{"compound": "Hf2Co", "space_group": "I4/mcm", "method": "PBEsol+DMFT", "Sommerfeld constant [mJ/(mol K²)]": 8.409}
{"compound": "In7AlP8", "space_group": "F-43m", "method": "r²SCAN+rVV10", "Cv (T = 50 K) [J/(mol K)]": 107, "Cv (T = 100 K) [J/(mol K)]": 202, "Cv (T = 200 K) [J/(mol K)]": 315, "Cv (T = 298 K) [J/(mol K)]": 357, "Cv (T = 600 K) [J/(mol K)]": 387, "Cv (T = 1000 K) [J/(mol K)]": 395}
{"compound": "Mg2ZnS3", "space_group": "Cc", "method": "r²SCAN+rVV10, quasi-harmonic to first order, at constant pressure, with the electrons' part, if any", "heat capacity at constant pressure at 300 K (r2SCAN) [J/(mol K)]": 132.6}
{"compound": "D019 Ti3In", "space_group": "P63/mmc", "method": "r2SCAN meta-GGA", "Cv (T = 50 K) [J/(mol K)]": 20.4, "Cv (T = 100 K) [J/(mol K)]": 58.0, "Cv (T = 200 K) [J/(mol K)]": 86.0, "Cv (T = 298 K) [J/(mol K)]": 93.2, "Cv (T = 600 K) [J/(mol K)]": 98.0, "Cv (T = 1000 K) [J/(mol K)]": 99.2}
{"compound": "Sn2GeSiO8", "space_group": "Cmmm", "method": "DFT (PBEsol)", "lowest zone-center optical phonon frequency (negative if imaginary) [cm-1]": 120.5, "direction-averaged optical dielectric constant": 4.352, "directionally averaged linear coefficient of thermal expansion (CTE) at 300 K [×10⁻⁶ K⁻¹]": 4.510, "mean Gruneisen parameter ⟨γ⟩ (300 K)": 1.065, "isobaric heat capacity at 300 K [J/(mol K)]": 212.5, "298.15 K entropy [J/(mol K)]": 181.8}
{"compound": "Au4Zn2In", "space_group": "R-3m", "method": "r2SCAN meta-GGA", "E_above_hull [meV atom⁻¹]": 77, "cohesion energy [eV per atom]": 2.86, "density of states at the Fermi energy [per eV per atom]": 0.26, "unrenormalized Sommerfeld coefficient γ_0 [mJ/(mol K²)]": 4.27, "D_calc [g/cc]": 13.44, "SOC-corrected formation energy [eV per atom]": -0.146}
{"compound": "NaInBr4", "space_group": "P212121", "method": "r²SCAN+rVV10", "Cv (T = 50 K) [J/(mol K)]": 84.0, "Cv (T = 100 K) [J/(mol K)]": 120.0, "Cv (T = 200 K) [J/(mol K)]": 140.4, "Cv (T = 298 K) [J/(mol K)]": 145.2, "Cv (T = 600 K) [J/(mol K)]": 148.8, "Cv (T = 1000 K) [J/(mol K)]": 149.4}
{"compound": "ScFeRu2C", "space_group": "P4/mmm", "method": "r2SCAN meta-GGA", "E_above_hull [meV atom⁻¹]": 38, "cohesion energy [eV per atom]": 6.04, "density of states at the Fermi energy [per eV per atom]": 0.39, "unrenormalized Sommerfeld coefficient γ_0 [mJ/(mol K²)]": 4.60, "D_calc [g/cc]": 8.09}